Crystal; Functional; Hole barrier from the film into the substrate [eV]; Electron barrier from the substrate into the film [eV]
film of tetragonal Si₃Ge (112) [diamond structure (110)] on orthorhombic Sr₂Nb₂O₇ (010); r2SCAN+rVV10 with HSE06 band edges; 3.53; 0.307